## Na5Li3S4 (space group Pm, no. 6)
BEEF-vdW results
cell volume V: 231.4 Å³
number of formula units Z: 1
volume per atom: 19.28 Å³

## MgZn3S4 (space group Pm-3m, no. 221)
GGA-PBE results
cell volume V: 135.6 Å³
number of formula units Z: 1

## SnGe7 (space group P3m1, no. 156)
GFN1-xTB (tight binding) results
cell volume V: 201.7 Å³
number of formula units Z: 1

## Ta4AuHgC2 (space group P-6m2)
PET-OMAD-S (machine-learned potential) results
cell volume V (8 atoms): 117.9 Å³

## Ti2PSb (space group P63/mmc, no. 194)
r²SCAN results
cell volume V (8 atoms): 144.3 Å³

## Fe5Te4 (space group I4/m, no. 87)
r²SCAN results
cell volume V (18 atoms): 362.9 Å³

## Ta4Se3S5 (space group Cm, no. 8)
r2SCAN+D3(BJ) results
cell volume V: 489.8 Å³
number of formula units Z: 2

## Ni2PtGe (space group I4/mcm, no. 140)
r²SCAN results
cell volume V: 201.0 Å³
number of formula units Z: 4

## ZnSc2O2 (space group I4/mmm, no. 139)
r²SCAN results
cell volume V (Z = 2): 146.5 Å³

## SrAuO2 (space group R-3m)
GGA-PBEsol results
cell volume V (hexagonal axes): 233.6 Å³
number of atoms in the cell: 12

## CaZn2Bi2 (space group P-3m1, no. 164)
PET-OMAD-S (machine-learned potential) results
cell volume V: 133.3 Å³
number of formula units Z: 1
volume per atom: 26.66 Å³

## BaSi (space group Cmcm, no. 63)
SevenNet-0 (machine-learned potential) results
cell volume V (Z = 4): 254.0 Å³

## Cu4(SO4)Te (space group P1, no. 1)
r2SCAN+rVV10 results
cell volume V (Z = 2): 257.2 Å³

## Rn (space group P63/mmc, no. 194)
r2SCAN+D3(BJ) results
cell volume V: 132.4 Å³
number of atoms in the cell: 2

## HfNbSiN (space group R3m, no. 160)
MACE-MPA-0 (machine-learned potential) results
cell volume V (hexagonal axes, 12 atoms): 173.4 Å³
volume per atom: 14.45 Å³

## MnCl2 (space group C2/m, no. 12)
rev-vdW-DF2 results
cell volume V: 133.5 Å³
number of formula units Z: 2

## CsYTe2 (space group R-3m, no. 166)
LDA results
cell volume V (hexagonal axes): 439.4 Å³
number of atoms in the cell: 12

## GeSe2 (space group Fdd2, no. 43)
GGA-PBE results
cell volume V: 2429 Å³
number of formula units Z: 24
volume per atom: 33.74 Å³

## CdHg5S6 (space group P31m, no. 157)
Stillinger-Weber (force field) results
cell volume V: 301.0 Å³
number of formula units Z: 1
volume per atom: 25.08 Å³

## RuSe2 (space group Pnnm, no. 58)
PET-OMat-S+D3(BJ) (machine-learned potential) results
cell volume V (6 atoms): 108.9 Å³

## Ga2GeSe5 (space group Cmcm, no. 63)
GGA-PBEsol results
cell volume V (Z = 4): 844.9 Å³
volume per atom: 26.40 Å³

## WTa3SeTe7 (space group Pm)
r2SCAN+rVV10 results
cell volume V (12 atoms): 311.4 Å³

## BaCN2 (space group R-3m)
SCAN+rVV10 results
cell volume V (hexagonal axes): 241.6 Å³
number of atoms in the cell: 12

## ferroelectric NaNO2
HSE06 results
cell volume V (Z = 2): 107.9 Å³